First-principles data

Within LDA, NaKH2 [R3m] is found to have a lowest q = 0 optical phonon frequency ν_opt (minus sign if imaginary) of 76.17 cm-1, an ε_∞ (isotropic average) of 3.224, a zero-frequency electronic refractive index (directional average) of 1.796 and a birefringence (n_e − n_o) of -0.021.
zinc-blende BP [F-43m] (-2.4% uniaxial strain along [001]) was studied in PBEsol, where its lowest q = 0 optical phonon frequency ν_opt (minus sign if imaginary) equals 821.7 cm-1.